Formula, Symmetry, Method, Unit-cell volume (Z = 2) [Å³], Volume per atom [Å³]
KNa2CuO2, I4mm, MACE-MPA-0 (machine-learned potential), 211.3, 17.61